First-principles data

When Ga5InSe6 [Cm] is calculated with r2SCAN+D3(BJ), the cell volume is 612.0 Å³, the number of formula units Z is 2 and the volume per atom is 25.50 Å³.